compound & symmetry & case & theory & Sn isomer shift δ (vs. CaSnO₃ or SnO₂) [mm/s] & Sn Mössbauer ΔEQ [mm/s] & principal component of the electric field gradient at the tin site [×10²¹ V/m²] & asymmetry parameter η of the Sn EFG tensor \\
\hline
TlSnVCl6 & P312 & 119Sn Mössbauer spectrum & r2SCAN+rVV10 & 4.21 & -0.30 & 3.64 & 0.00 \\
Hf₂SnB & P6₃/mmc & Mössbauer hyperfine parameters of 119Sn & DFT (r2SCAN) & 2.09 & 2.72 & -32.8 & 0.00 \\
HfCuZnSn & Pmmm & 119Sn Mössbauer spectrum & DFT (r2SCAN) & 1.72 & -1.66 & 19.9 & 0.19 \\
La₄SnCSb & Cmcm & Mössbauer hyperfine parameters of 119Sn & DFT (r2SCAN) & 1.84 & 0.62 & -7.45 & 0.12 \\